Crystal	Space group	Functional	Reflectivity for light of wavelength 450 nm [%]	Reflectivity for light of wavelength 550 nm [%]	Reflectivity for light of wavelength 633 nm [%]	Reflectivity for light of wavelength 650 nm [%]
trigonal Pd7Cu2	P-31m, No. 162	r²SCAN	64	67	70	71
orthorhombic KNaAsSe3	Cmcm, No. 63	r²SCAN+rVV10	17	17	17	17